First-principles data

LaYCu₂Sb₄ (lanthanum yttrium copper antimonide) (P4mm) | SevenNet-l3i5 (machine-learned potential) | conventional cell volume 192.7 Å³ | number of formula units Z 1
SrBi₂O₄Cl (P4/mmm) | r2SCAN+rVV10 | conventional cell volume 141.1 Å³ | number of formula units Z 1 | volume per atom 17.64 Å³